DFT results

BaZn3V2O8(OH)2 in R-3m, Al on Zn's site by DD-RSH-CAM (remark: further charges may be stable; By its imaginary polar vibration the perfect crystal would distort at 0 K, and these numbers are for the undistorted form) => (1+/0) level relative to the valence band maximum 3.92 eV, (1+/0) level's depth below the conduction band minimum 2.75 eV
SrMg$_2$S$_3$ in No. 164, substitutional nickel on the magnesium site (NiMg) by r2SCAN with HSE06 band edges => (1-/2-) level relative to the valence band maximum 3.13 eV, (1-/2-) level's depth below the conduction band minimum 0.41 eV
pyrite-type MgSe$_2$, substitutional iodine on the selenium site (ISe) by HSE06 => (1+/0) level relative to the valence band maximum 0.98 eV, (1+/0) level's depth below the conduction band minimum 1.65 eV, (0/1-) level relative to the valence band maximum 1.62 eV, (0/1-) level's depth below the conduction band minimum 1.01 eV
15R-ZnS in No. 160, sulfur antisite on the zinc site (SZn), site at 0 0 0, multiplicity 3, Wyckoff letter a by r2SCAN with HSE06 band edges => (2+/1+) level relative to the valence band maximum 0.11 eV, (2+/1+) level's depth below the conduction band minimum 3.31 eV, (1+/0) level relative to the valence band maximum 0.71 eV, (1+/0) level's depth below the conduction band minimum 2.71 eV, (0/1-) level relative to the valence band maximum 2.00 eV, (0/1-) level's depth below the conduction band minimum 1.42 eV
Cu$_2$CdSiTeSe$_3$ in No. 8, substitutional lithium on the cadmium site (LiCd) by r2SCAN with HSE06 band edges => (0/1-) level relative to the valence band maximum 0.06 eV, (0/1-) level's depth below the conduction band minimum 1.32 eV
Cu$_2$ZnSnS$_4$ in No. 121, substitutional aluminum on the zinc site (AlZn) by r2SCAN with HSE06 band edges => (1+/0) level relative to the valence band maximum 1.14 eV, (1+/0) level's depth below the conduction band minimum 0.02 eV
Mg$_6$ZrO$_8$ in No. 225, zirconium antisite on the magnesium site (ZrMg) by r2SCAN with HSE06 band edges (remark: The perfect crystal gains by a distortion that a defect or a carrier set off in another calculation, so it is probably unstable at 0 K, and these numbers are for the undistorted form) => (1-/2-) level relative to the valence band maximum 6.17 eV
HfZrO4 in P-1, interstitial O by r2SCAN with HSE06 band edges => (2+/1+) level relative to the valence band maximum 0.71 eV, (2+/1+) level's depth below the conduction band minimum 4.67 eV, (1+/0) level relative to the valence band maximum 1.00 eV, (1+/0) level's depth below the conduction band minimum 4.37 eV, (0/2-) level relative to the valence band maximum 2.35 eV, (0/2-) level's depth below the conduction band minimum 3.03 eV
4H-SiC, defect pair of substitutional phosphorus on the carbon site and substitutional chlorine on the carbon site (PC–ClC) by HSE06 => (0/1-) level relative to the valence band maximum 3.10 eV, (0/1-) level's depth below the conduction band minimum 0.04 eV
Mg$_2$InPN$_4$ in No. 31, indium antisite on the nitrogen site (InN), site 4b, x/a = 0.21, y/b = 0.82, z/c = 0.1 by HSE06 (remark: further charges may be stable) => (1+/0) level relative to the valence band maximum 2.36 eV, (1+/0) level's depth below the conduction band minimum 0.86 eV, (0/1-) level relative to the valence band maximum 3.10 eV, (0/1-) level's depth below the conduction band minimum 0.12 eV
Cu$_2$GeSe$_3$ in No. 9, copper self-interstitial (Cu$_{i}$) by r2SCAN with HSE06 band edges => (1+/0) level relative to the valence band maximum 0.45 eV, (1+/0) level's depth below the conduction band minimum 0.01 eV
cubic In$_2$O$_3$, oxygen self-interstitial (O$_{i}$) by HSE06 => (2+/1+) level relative to the valence band maximum 0.60 eV, (2+/1+) level's depth below the conduction band minimum 2.00 eV, (1+/0) level relative to the valence band maximum 0.94 eV, (1+/0) level's depth below the conduction band minimum 1.65 eV, (0/2-) level relative to the valence band maximum 2.47 eV, (0/2-) level's depth below the conduction band minimum 0.13 eV
ordered CuIn$_{0.5}$Al$_{0.5}$Se$_2$ in No. 82, substitutional nickel on the copper site (NiCu), site at 0 0 0, multiplicity 2, Wyckoff letter a by HSE06 => (1+/0) level relative to the valence band maximum 0.48 eV, (1+/0) level's depth below the conduction band minimum 0.99 eV
Y3IrO6 in R-3, F on O's site, site 18f at 0.04 0.21 0.4 by HSE06 => (1+/0) level relative to the valence band maximum 1.76 eV, (1+/0) level's depth below the conduction band minimum 2.09 eV, (0/1-) level relative to the valence band maximum 2.19 eV, (0/1-) level's depth below the conduction band minimum 1.66 eV
Ca$_3$Al$_2$As$_4$ in No. 15, substitutional lithium on the calcium site (LiCa), 8f (0.12, 0.37, 0.98) by DD-RSH-CAM => (0/1-) level relative to the valence band maximum 0.01 eV, (0/1-) level's depth below the conduction band minimum 1.85 eV
ScTiSbO$_6$ in No. 163, substitutional niobium on the titanium site (NbTi) by r2SCAN with HSE06 band edges => (1+/0) level relative to the valence band maximum 3.68 eV
SrCa$_2$Te$_3$ in No. 71, substitutional lithium on the calcium site (LiCa) by r2SCAN+rVV10 with HSE06 band edges (remark: further charges may be stable) => (0/1-) level relative to the valence band maximum 0.19 eV, (0/1-) level's depth below the conduction band minimum 2.13 eV
β-Ge$_3$N$_4$, nitrogen self-interstitial (N$_{i}$) by r2SCAN with HSE06 band edges (remark: further charges may be stable) => (1-/3-) level relative to the valence band maximum 2.89 eV
Ba(AsF$_6$)F in No. 2, substitutional lanthanum on the barium site (LaBa) by HSE06 => (1+/1-) level relative to the valence band maximum 4.24 eV, (1+/1-) level's depth below the conduction band minimum 2.15 eV
wurtzite GaN in P63mc, Al on Ga's site next to interstitial N by HSE06 => (0/1-) level relative to the valence band maximum 2.43 eV, (0/1-) level's depth below the conduction band minimum 0.77 eV
In$_3$AsSe$_6$ in No. 2, substitutional tin on the arsenic site (SnAs) by HSE06 (remark: further charges may be stable) => (1+/1-) level relative to the valence band maximum 0.86 eV, (1+/1-) level's depth below the conduction band minimum 0.56 eV
chalcopyrite BeGeN$_2$, germanium antisite on the nitrogen site (GeN) by DD-RSH-CAM (remark: further charges may be stable) => (3+/2+) level relative to the valence band maximum 1.45 eV, (3+/2+) level's depth below the conduction band minimum 3.68 eV, (2+/1+) level relative to the valence band maximum 1.47 eV, (2+/1+) level's depth below the conduction band minimum 3.67 eV, (1+/0) level relative to the valence band maximum 2.25 eV, (1+/0) level's depth below the conduction band minimum 2.88 eV
CsAgCl2 in Cmcm, Cd on Ag's site by DD-RSH-CAM => (1+/1-) level relative to the valence band maximum 4.52 eV, (1+/1-) level's depth below the conduction band minimum 1.23 eV
amorphous HfSiO4, Sr on Hf's site, mean over sites by HSE06 (remark: this method failed its lab check; a learned potential made the glass) => (0/1-) level relative to the valence band maximum 2.10 eV, (0/1-) level's depth below the conduction band minimum 3.84 eV, (1-/2-) level relative to the valence band maximum 1.63 eV, (1-/2-) level's depth below the conduction band minimum 4.31 eV, (0/2-) level relative to the valence band maximum 1.86 eV, (0/2-) level's depth below the conduction band minimum 4.08 eV